First-principles data

[the study of a defect in HSE06 (with r2SCAN+rVV10's lattice and size correction)] ordered Cd0.6Zn0.4Te0.2Se0.8 [Imm2], Ti incorporated on the Cd sublattice (Ti_Cd): donor ionisation energy EC − ED calculated with HSE06 = 0.36 eV, HSE06 ionization energy of the deepest defect level, measured from the nearer band edge = 0.36 eV
[the study of a defect in HSE06 (with r2SCAN's lattice and size correction)] zircon-type scandium vanadate, Zn incorporated on the Sc sublattice (Zn_Sc): donor ionisation energy EC − ED calculated with HSE06 = 3.16 eV, HSE06 acceptor ionisation energy of the defect, measured from the top of the valence band = 1.08 eV, HSE06 ionization energy of the deepest defect level, measured from the nearer band edge = 1.08 eV